Simulation summary

At the r2SCAN+SOC level, Ni$_{5}$Co (P4/mmm, no. 123) shows a net magnetic moment of 5.45 μB/formula unit.

According to r2SCAN, AuLiCl$_{2}$ (P4$_{2}$/mcm, no. 132) has a net magnetic moment of 0.00 μB/formula unit.